Computed values

cubic Fe5Ge3 in Im-3m, #229 / GGA-PBEsol / cell volume V (Z = 2) 180.1 Å³
rhombohedral HgPb2I4 in R-3m, #166 / r2SCAN+rVV10 / cell volume V (hexagonal axes, Z = 3) 883.5 Å³ / volume per atom 42.07 Å³
rocksalt InN in Fm-3m, #225 / PW91 / unit-cell volume 104.5 Å³ / number of atoms in the cell 8
tetragonal Rh6TiSc in P4/mmm, #123 / r²SCAN / cell volume 115.0 Å³ / number of atoms in the cell 8
tetragonal TlNaBr4 in I-42m, #121 / r2SCAN+rVV10 / unit cell volume 419.4 Å³ / number of atoms in the cell 12
rocksalt SrS / GGA-PBEsol / unit cell volume 214.0 Å³ / number of formula units Z 4
trigonal SnSi6C in P3m1, #156 / HSE / unit cell volume 152.6 Å³ / number of atoms in the cell 8 / volume per atom 19.08 Å³
orthorhombic AsF3 in Pna2_1, #33 / r2SCAN+D4 / unit cell volume 248.0 Å³ / number of atoms in the cell 16
K2Tl2Bi in Cmce / GGA-PBE / unit cell volume (Z = 8) 1741 Å³
rhombohedral NiVY2O6 in R-3, #148 / MACE-MPA-0 (machine-learned potential) / unit cell volume (hexagonal axes) 348.5 Å³ / number of atoms in the cell 30
tetragonal Al5Ir4Pt in P4/m, #83 / GGA-PBEsol / conventional cell volume (Z = 1) 135.6 Å³
rhombohedral RhNaS2 in R-3m, #166 / PET-OMat-S (machine-learned potential) / cell volume (hexagonal axes) 216.0 Å³ / number of atoms in the cell 12
tetragonal SnCdLi2S4 in I-42m, #121 / r²SCAN / conventional cell volume (16 atoms) 363.7 Å³
V2CO in I41/amd / HISS / unit cell volume (Z = 4) 143.8 Å³
hexagonal InPtSc in P-62m, #189 / GGA-PBE / cell volume V (9 atoms) 178.5 Å³
TiVO4 in Cmc21 / r2SCAN+rVV10 / unit cell volume 557.3 Å³ / number of atoms in the cell 48
cubic IrMoNbZr in F-43m, #216 / SCAN / conventional cell volume (Z = 4) 269.4 Å³
Al2TaNbO8 in Cm / GGA-PBE / volume of the unit cell 291.0 Å³ / number of atoms in the cell 24
tetragonal Zn2Fe4HfGe in P4/mmm, #123 / vdW-DF2 (remark: doubtful: it relaxed to a cell whose proportions differ from the given one's by over 8%) / cell volume V (8 atoms) 111.2 Å³
alpha-W / revPBE / unit cell volume (2 atoms) 32.73 Å³
tetragonal LiCsCl2 in P4/nmm, #129 / r²SCAN / cell volume 228.3 Å³ / number of formula units Z 2
rhombohedral BiCsF4 in R-3m, #166 / CHGNet 0.3.0 (machine-learned potential) / unit-cell volume (hexagonal axes) 363.5 Å³ / number of atoms in the cell 18
cubic GaPtZrLi in F-43m, #216 / r2SCAN+D3(BJ)-ATM / unit cell volume 248.8 Å³ / number of atoms in the cell 16
cubic VTa3 in Fm-3m, #225 / GGA-PBEsol / unit cell volume (16 atoms) 265.4 Å³
MgPbBi2 in P4/mmm / MS-B86bl / cell volume V (Z = 1) 115.2 Å³
cubic InCa2Li in Fm-3m, #225 / r²SCAN / volume of the conventional unit cell 460.0 Å³ / number of atoms in the cell 16
monoclinic Cu2TlCsBr2Cl2 in C2, #5 / r²SCAN / cell volume 527.0 Å³ / number of atoms in the cell 16
LiCaAlF6 in P-31c / optB88-vdW / conventional cell volume 210.8 Å³ / number of atoms in the cell 18
tetragonal NiCu3S4 in I-42m, #121 / r²SCAN / unit cell volume (16 atoms) 272.8 Å³
hexagonal WZrN2 in P-6m2, #187 / GGA-PBEsol / conventional cell volume 43.23 Å³ / number of atoms in the cell 4
monoclinic PdCaBaO4 in P2/m, #10 / r²SCAN / unit cell volume (7 atoms) 116.4 Å³ / volume per atom 16.63 Å³
monoclinic Lu2SiCl2 in C2/m, #12 / PBEsol+D3 / unit cell volume 226.7 Å³ / number of formula units Z 2